First-principles data

* TiGe2O6 (P42/mnm): r²SCANh unit cell volume 172.6 Å³, number of atoms in the cell 18
* Pt$_7$In (Fm$\bar{3}$m, #225): GGA-PBEsol unit cell volume 494.6 Å³, number of formula units Z 4
* Ag$_2$BiIO$_6$ (C2/m, #12): r²SCAN+rVV10 unit cell volume (20 atoms) 267.2 Å³
* NbRh$_2$Zn (I4/mmm, #139): r²SCAN unit cell volume (Z = 2) 116.5 Å³
* Sn5GeSi3C3 (Cm): HSE unit cell volume (24 atoms) 488.2 Å³
* Mg$_2$ZrIn$_4$ (I4/mmm, #139): r²SCAN unit cell volume 337.0 Å³, number of formula units Z 2
* Ga$_2$TeS (R3m, #160): PET-MAD-S 1.6 (machine-learned potential) (remark: doubtful: it relaxed to a cell whose proportions differ from the given one's by over 8%) unit cell volume (hexagonal axes) 275.2 Å³, number of formula units Z 3, volume per atom 22.94 Å³
* Al2SiTe (I-42d): GGA-PBEsol unit cell volume (Z = 4) 419.6 Å³
* SrZnOTe (P6$_3$mc, #186): GGA-PBEsol unit cell volume 183.4 Å³, number of atoms in the cell 8
* L10 TiGa (P4/mmm): GGA-PBE unit cell volume 31.59 Å³, number of formula units Z 1
* V$_3$Ag (Cmmm, #65): SevenNet-l3i5 (machine-learned potential) unit cell volume (Z = 2) 118.9 Å³, volume per atom 14.87 Å³
* Mg$_2$RuSn (Fm$\bar{3}$m, #225): r²SCAN unit cell volume 285.9 Å³, number of formula units Z 4
* tungsten trioxide (WO$_3$) (Cc, #9): r²SCAN unit cell volume 217.0 Å³, number of formula units Z 4
* Ni$_6$B$_5$ (C2/c, #15): r²SCAN unit cell volume 358.2 Å³, number of atoms in the cell 44, volume per atom 8.140 Å³
* orthorhombic germanium selenide: r²SCAN+rVV10 unit cell volume 189.7 Å³, number of atoms in the cell 8
* Ir$_4$Pt (I4/m, #87): HSE unit cell volume (10 atoms) 142.0 Å³
* Sc2PbN (P63/mmc): r²SCAN unit cell volume (8 atoms) 139.8 Å³
* LaGaSi2 (P-3m1): HSE unit cell volume 172.5 Å³, number of atoms in the cell 8
* TiW$_7$ (Cmmm, #65): EAM (force field) unit cell volume 256.9 Å³, number of atoms in the cell 16
* YBi2Pb (P4/mmm): BLYP (remark: doubtful: it relaxed to a cell whose proportions differ from the given one's by over 8%) unit cell volume (Z = 1) 131.6 Å³
* CoCu$_5$ (Cmmm, #65): GGA-PBEsol unit cell volume (Z = 2) 134.0 Å³
* Rb$_2$HgGeSe$_4$ (I$\bar{4}$, #82): PET-OMat-S (machine-learned potential) unit cell volume 547.2 Å³, number of formula units Z 2
* YAsSb (P4/nmm): GGA-PBEsol unit cell volume 144.3 Å³, number of atoms in the cell 6
* SrCu$_2$GeS$_2$Se$_2$ (C2, #5): GGA-PBEsol unit cell volume 344.5 Å³, number of formula units Z 2
* Cs5AgAs2 (R-3m): r²SCAN+rVV10 unit cell volume (hexagonal axes, 24 atoms) 939.4 Å³, volume per atom 39.14 Å³
* Hf$_5$Cd$_4$Al (P4/mmm, #123): r²SCAN unit cell volume (Z = 1) 203.0 Å³, volume per atom 20.30 Å³
* Cu2InAlSe4 (P-3m1): GGA-PBE unit cell volume 199.7 Å³, number of atoms in the cell 8, volume per atom 24.96 Å³
* iron antimonate (FeSbO$_4$) (I4$_1$md, #109): r²SCAN+U+rVV10 unit cell volume (24 atoms) 264.2 Å³
* Y$_5$C$_2$I$_9$ (P2$_1$/c, #14): r²SCAN+rVV10 unit cell volume (64 atoms) 2157 Å³
* Sr$_2$BeSb$_2$ (Ibam, #72): r²SCAN+rVV10 unit cell volume (Z = 4) 594.6 Å³
* Ge$_2$SSe$_3$ (P$\bar{1}$, #2): rev-vdW-DF2 unit cell volume (12 atoms) 271.3 Å³
* IrTe$_6$I$_3$ (R$\bar{3}$c, #167): rev-vdW-DF2 unit cell volume (hexagonal axes, Z = 6) 2063 Å³, volume per atom 34.39 Å³